Calculated properties

| crystal | space group | method | result |
|---|---|---|---|
| Sr2Cu2InSi (strontium copper indium silicide) | P4mm, #99 | HSEsol+SOC | unit cell volume 141.3 Å³; number of formula units Z 1; volume per atom 23.55 Å³ |
| LiTe (lithium telluride) | P-1, #2 | rev-vdW-DF2 | unit-cell volume 109.3 Å³; number of atoms in the cell 4 |